Simulation summary

thorium nitride fluoride (R-3m) was studied in vdW-DF3-opt2, where its unit cell volume (hexagonal axes, 18 atoms) equals 281.0 Å³.
CsLiSe (P-6m2) was studied in r2SCAN meta-GGA, where its unit cell volume (Z = 1) equals 92.91 Å³.
Within SCAN, TiMoSi2 (Pmmm) is found to have a unit cell volume of 56.86 Å³ and a number of atoms in the cell of 4.
V2Ru2Ge (I4/mmm) was studied in r2SCAN meta-GGA, where its unit cell volume (10 atoms) equals 133.2 Å³ and its volume per atom equals 13.32 Å³.
Within r²SCAN+rVV10, ThNH (Pnma) is found to have a unit cell volume (12 atoms) of 178.6 Å³ and a volume per atom of 14.88 Å³.
LiBeP (P4/nmm) was studied in PET-OMat-S (machine-learned potential), where its unit cell volume (6 atoms) equals 77.99 Å³ and its volume per atom equals 13.00 Å³.
Within HISS, palladium monosilicide (Pm-3m) is found to have a unit cell volume of 27.61 Å³, a number of formula units Z of 1 and a volume per atom of 13.81 Å³.
Within r²SCAN+U, Ba3Mo2O7 (I4/mmm) is found to have a unit cell volume (Z = 4) of 722.4 Å³.
O1-cobalt dioxide (P-3m1) was studied in r²SCAN+U+rVV10, where its unit cell volume equals 29.55 Å³ and its number of formula units Z equals 1.
CdZn6S7 (R3m) was studied in HISS, where its unit cell volume (hexagonal axes) equals 852.7 Å³ and its number of atoms in the cell equals 42.
Within PET-OMat-S (machine-learned potential), PrIrGe (Pnma) is found to have a unit cell volume (12 atoms) of 246.3 Å³.
Within r2SCAN meta-GGA, Ra3PbO (Pm-3m) is found to have a unit cell volume (5 atoms) of 182.9 Å³.
AuLiS (Cmcm) was studied in DFT (PBEsol), where its unit cell volume equals 228.0 Å³ and its number of formula units Z equals 4.
Within PET-MAD-S 1.6 (machine-learned potential), BZrN2Cl (I-4m2) is found to have a unit cell volume (Z = 2) of 138.4 Å³.
Within r2SCAN meta-GGA, MoRu3 (P63/mmc) is found to have a unit cell volume (Z = 2) of 111.8 Å³ and a volume per atom of 13.97 Å³.
Within DFT (PBEsol), Sr3CaPd4In2 (P1) is found to have a unit cell volume of 242.9 Å³ and a number of atoms in the cell of 10.
Nb3Sb2 (R-3m) was studied in r²SCAN+D3(BJ)-ATM, where its unit cell volume (hexagonal axes, 30 atoms) equals 634.3 Å³ and its volume per atom equals 21.14 Å³.
K2CuFeCl6 (Fm-3m) was studied in r²SCAN+U, where its unit cell volume (40 atoms) equals 934.0 Å³ and its volume per atom equals 23.35 Å³.
Ba6Bi6O17 (Immm) was studied in r2SCAN meta-GGA, where its unit cell volume equals 1005 Å³ and its number of atoms in the cell equals 58.
Within PET-OMat-S (machine-learned potential), Cu2AuIn2 (P3m1) is found to have a unit cell volume of 92.74 Å³ and a number of atoms in the cell of 5.
Within DFT (PBEsol), Hf3Zr (P-6m2) is found to have a unit cell volume of 87.32 Å³, a number of atoms in the cell of 4 and a volume per atom of 21.83 Å³.
Ge5Sn (P3m1) was studied in LAK, where its unit cell volume equals 158.7 Å³ and its number of formula units Z equals 1.
GaAlP2 (P-4m2) was studied in PET-OMat-S (machine-learned potential), where its unit cell volume equals 167.0 Å³ and its number of formula units Z equals 2.
SrGeO3 (Pm-3m) was studied in vdW-DF-cx, where its unit cell volume equals 55.25 Å³ and its number of formula units Z equals 1.
Within DFT (PBEsol), SnGePb6 (P-42m) is found to have a unit cell volume (8 atoms) of 311.8 Å³.
Ti4In2ON (P-3m1) was studied in r2SCAN meta-GGA, where its unit cell volume (Z = 1) equals 114.2 Å³.
Within PET-OMat-S (machine-learned potential), LiMgAs (P4/nmm) is found to have a unit cell volume (6 atoms) of 105.7 Å³.
Within r²SCAN+rVV10, Ag2HgGeTe4 (I-4) is found to have a unit cell volume (Z = 2) of 507.0 Å³.
LaCuAl4Ge2 (R-3m) was studied in DFT (PBEsol), where its unit cell volume (hexagonal axes, 24 atoms) equals 467.6 Å³ and its volume per atom equals 19.49 Å³.
Sc4BN5 (Cmcm) was studied in r2SCAN meta-GGA, where its unit cell volume (40 atoms) equals 438.0 Å³.
MgScMoO4 (Imma) was studied in DFT (PBEsol), where its unit cell volume equals 315.4 Å³ and its number of atoms in the cell equals 28.
LaPd2Sb2 (P4/nmm) was studied in r2SCAN meta-GGA, where its unit cell volume equals 229.7 Å³ and its number of atoms in the cell equals 10.